Calculated properties

EAM (force field) gives Pd3Al in P63/mmc a cell volume V (8 atoms) of 122.3 Å³.